formula & space group & functional & remark & barrier to splitting gaseous NH3 in r2SCAN [eV] \\
\hline
Bi$_2$SiTh$_3$ (010) & #70 & r²SCAN & on (010), with the saddle 0.10 eV below the gas & 0.00 \\